Simulation summary

- Zr2CoNiBi2 in P-4m2: HISS conventional cell volume (Z = 1) 116.6 Å³
- Tl$_{3}$TmBi$_{2}$Se$_{6}$ (thallium thulium bismuth selenide) in No. 12: r²SCAN+rVV10 conventional cell volume 694.8 Å³, number of atoms in the cell 24
- Co3Eu2InSm in Cmcm: PBE+U conventional cell volume (28 atoms) 641.2 Å³, volume per atom 22.90 Å³
- Ba4Ta2O9 in P63/m: DFT-r2SCAN conventional cell volume 531.6 Å³, number of formula units Z 2, volume per atom 17.72 Å³
- TiCu intermetallic in No. 156: EAM (force field) conventional cell volume 91.60 Å³, number of formula units Z 3
- cristobalite-like germanium diselenide in No. 122: rev-vdW-DF2 conventional cell volume 324.1 Å³, number of atoms in the cell 12
- MnP-type rhodium germanide: DFT-PBE conventional cell volume 124.0 Å³, number of formula units Z 4, volume per atom 15.50 Å³
- Nb$_{2}$BiN$_{6}$ (niobium bismuth nitride) in No. 12: MACE-MPA-0 (machine-learned potential) (remark: doubtful: it relaxed to a cell whose proportions differ from the given one's by over 8%) conventional cell volume (18 atoms) 251.4 Å³, volume per atom 13.96 Å³
- Sc$_{3}$ZnO (scandium zinc oxide) in No. 221: DFT-PBEsol conventional cell volume 80.15 Å³, number of atoms in the cell 5
- Fe$_{3}$GaAl$_{2}$ intermetallic in No. 123: DFT-r2SCAN (remark: doubtful: it relaxed to a cell whose proportions differ from the given one's by over 8%) conventional cell volume (6 atoms) 75.77 Å³
- Ba$_{2}$CN$_{2}$BrI in No. 8: MACE-MPA-0+D3(BJ) (machine-learned potential) conventional cell volume (14 atoms) 396.6 Å³
- In$_{2}$Al$_{2}$N$_{3}$P in No. 156: DFT-PBEsol conventional cell volume 117.5 Å³, number of atoms in the cell 8
- CuSnBi intermetallic in No. 216: DFT (LDA) conventional cell volume (12 atoms) 278.7 Å³, volume per atom 23.22 Å³
- ordered NaTa$_{0.5}$Nb$_{0.5}$S$_{2}$ in No. 51: DFT-r2SCAN conventional cell volume (16 atoms) 284.3 Å³
- ordered CuW$_{0.5}$Mo$_{0.5}$O$_{4}$ in No. 12: DFT-r2SCAN conventional cell volume (48 atoms) 640.3 Å³
- VCo$_{3}$Zn$_{2}$ intermetallic in No. 123: DFT-PBEsol conventional cell volume 67.88 Å³, number of formula units Z 1
- corundum-type indium oxide: PET-MAD-S 1.6 (machine-learned potential) conventional cell volume (hexagonal axes, Z = 6) 382.1 Å³, volume per atom 12.74 Å³
- Cs$_{2}$LiIrCl$_{6}$ (cesium lithium iridium chloride) in No. 225: DFT-HSE06 conventional cell volume 1054 Å³, number of formula units Z 4
- HfScSi (hafnium scandium silicide) in No. 46: DFT-HSE06 conventional cell volume 231.6 Å³, number of formula units Z 4
- YNbSi in P4/nmm: DFT-HSE06 conventional cell volume 124.0 Å³, number of atoms in the cell 6
- Y$_{2}$ScGaN$_{4}$ (yttrium scandium gallium nitride) in No. 99: DFT-r2SCAN conventional cell volume 102.8 Å³, number of formula units Z 1
- Sn2Cd4SeTe5 in P3m1: PET-MAD-S 1.6 (machine-learned potential) conventional cell volume 344.1 Å³, number of formula units Z 1
- Mg$_{5}$ZnGa$_{6}$ intermetallic in No. 71: SevenNet-l3i5 (machine-learned potential) conventional cell volume (24 atoms) 453.8 Å³
- Cu3Au-type MnNi$_{3}$: PET-OMat-S (machine-learned potential) conventional cell volume (4 atoms) 44.99 Å³, volume per atom 11.25 Å³
- sodium niobate in No. 160: DFT-PBEsol conventional cell volume (hexagonal axes) 184.8 Å³, number of formula units Z 3
- Na$_{3}$AsP$_{2}$H$_{18}$ in No. 164: revPBE+D3 conventional cell volume (Z = 1) 205.5 Å³
- CaCu$_{2}$Te$_{2}$ (calcium copper telluride) in No. 164: DFT-r2SCAN conventional cell volume (5 atoms) 119.0 Å³, volume per atom 23.81 Å³
- Na2SeS in P63mc: DFT-r2SCAN conventional cell volume (8 atoms) 188.9 Å³
- Be$_{3}$ZnO$_{4}$ (beryllium zinc oxide) in No. 38: MACE-MPA-0 (machine-learned potential) conventional cell volume (Z = 2) 138.4 Å³
- rock-salt titanium carbide: DFT-r2SCAN conventional cell volume 81.04 Å³, number of atoms in the cell 8
- AlCr$_{2}$N$_{3}$ (aluminum chromium nitride) in No. 164: r²SCAN+rVV10 conventional cell volume 51.78 Å³, number of atoms in the cell 6, volume per atom 8.630 Å³
- Li$_{3}$Lu$_{2}$ScPt$_{3}$Ge$_{3}$ in No. 44: PBE0-1/3+SOC conventional cell volume (24 atoms) 381.5 Å³